According to r2SCAN+rVV10, amorphous Sn50Zn34Al16 oxide (remark: a learned potential made the glass) has a harmonic heat capacity (100 K) of 0.180 J/(g K), a harmonic heat capacity (150 K) of 0.269 J/(g K), a harmonic heat capacity (200 K) of 0.340 J/(g K), a harmonic heat capacity (250 K) of 0.394 J/(g K), a harmonic heat capacity (300 K) of 0.434 J/(g K) and a harmonic heat capacity (400 K) of 0.485 J/(g K).

According to the study of doping limits (r2SCAN, against HSE06's band edges), ordered Ge<sub>0.5</sub>Si<sub>0.5</sub> (R-3m) has a n-type doping limit below the conduction-band bottom of -0.87 eV and a p-type doping limit above the valence-band top of -1.60 eV.